Simulation summary

Within r2SCAN with HSE06's shift, amorphous Hf59Si23Ta11La7 oxide (remark: a learned potential made the glass) is found to have a computed optical band gap (Tauc) of 5.268 eV and an index of refraction at 633 nm of 1.955.
Within r2SCAN with HSE06's shift, amorphous Ba39Al34Si27 oxide (remark: a learned potential made the glass) is found to have a computed optical band gap (Tauc) of 5.680 eV and an index of refraction at 633 nm of 1.668.